When Sn2Ta2O7 [P2_1] is calculated with HSE06, the theoretical band gap is 2.81 eV.
When HgCrCl3 [R-3] is calculated with HSE06, the theoretical band gap is 0.17 eV.